Calculated properties

Crystal & Symmetry & Functional & Normalized first moment of the occupied Br 4p projected density of states about the VBM [eV] \\
\hline
Br₅CaInRb₂ & Cmc2₁ & r²SCAN+rVV10 & -2.44 \\